We ran r2SCAN+U on Rb<sub>3</sub>LaNp<sub>2</sub>O<sub>9</sub> [P-3m1, trigonal] and found that its energy above the convex hull is 25 meV atom⁻¹ and its mass per unit volume is 6.69 g/cm3.
We ran r2SCAN on Ca<sub>3</sub>Al<sub>4</sub>Si<sub>2</sub> [P-62m, hexagonal] and found that its interband part of Im ε(ω) at a photon energy of 0.5 eV is 27, its interband part of Im ε(ω) at a photon energy of 0.75 eV is 22, its interband part of Im ε(ω) at a photon energy of 1 eV is 16, its interband part of Im ε(ω) at a photon energy of 1.25 eV is 26, its interband part of Im ε(ω) at a photon energy of 1.5 eV is 29 and its interband part of Im ε(ω) at a photon energy of 2 eV is 27.
We ran r2SCAN+rVV10 on Na3USe4 [Cmmm] and found that its abs(m<sub>spin</sub>) on U (SOC) is 1.20 μB.
When CdGa<sub>2</sub>O<sub>2</sub> [P2<sub>1</sub>/c, monoclinic] is calculated with r2SCAN, the mass per unit volume is 5.89 g/cm3, the decomposition energy (negative if stable) is 22 meV atom⁻¹, the atomization energy per atom is 3.88 eV per atom and the density of states at the Fermi level is 0.07 per eV per atom.
We ran r2SCAN+SOC on C<sub>7</sub>H<sub>6</sub>BNO<sub>2</sub> [P2<sub>1</sub>/c, monoclinic] and found that its valence-band spin splitting Δ<sub>v</sub> is 0.00 meV, its k-linear spin-splitting coefficient of the valence band is 0.00 eV Å, its spin-orbit-induced spin splitting in the conduction band is 0.00 meV and its spin-splitting coefficient α<sub>CB</sub> is 0.00 eV Å.
We ran HSE06 on BaMoAsO<sub>6</sub> [P312, trigonal] and found that its calculated minimum vertical gap between the valence and conduction bands is 2.37 eV.
We ran r2SCAN+rVV10 on CsGeICl2 [Cm] and found that its hole effective mass along [001] is 0.061 m_e, its m*<sub>h</sub>,a is 0.43 m_e and its hole effective mass along b is 0.44 m_e.
When electrons in Tl2PdSe2 [Pbam] is calculated with HSE06+SOC, the thermoelectric power at 900 K and a carrier density of 1e+18 cm⁻³ is -85 μV K⁻¹, the thermoelectric power at 900 K and a carrier density of 1e+19 cm⁻³ is -103 μV K⁻¹, the thermoelectric power at 900 K and a carrier density of 1e+20 cm⁻³ is -205 μV K⁻¹ and the thermoelectric power at 900 K and a carrier density of 1e+21 cm⁻³ is -128 μV K⁻¹.